Calculated properties

Formula; Symmetry; Functional; Unit-cell volume [Å³]; Number of formula units Z
Sr2TiSnO6; C2/m; SOGGA; 249.3; 2